At the r2SCAN+U level, CoFeF4 [Pnc2, #30] shows a volume of the conventional unit cell of 142.7 Å³ and a number of formula units Z of 2. According to rMS-RPBEl, TiCuAl4 [Amm2, #38] has a unit cell volume of 182.0 Å³, a number of atoms in the cell of 12 and a volume per atom of 15.16 Å³.